Simulation summary

tetragonal TiHfGe₂O₈ in I4̄m2
functional: PBE
conventional cell volume: 272.4 Å³
number of atoms in the cell: 24

tetragonal Bi₂Zr₂Sc₄ON in I4/mmm
functional: optB86b-vdW
cell volume: 363.0 Å³
number of formula units Z: 2

elpasolite LaLiCs₂Br₆
functional: PBE
conventional cell volume (40 atoms): 1496 Å³

SrPtZn in P4/nmm
functional: r2SCAN
volume of the conventional unit cell (6 atoms): 137.1 Å³